First-principles data

Q: What does PBEsol give for Cu2SiS3 [Imm2, #44]?
A: The cell volume V is 204.9 Å³ and the number of atoms in the cell is 12.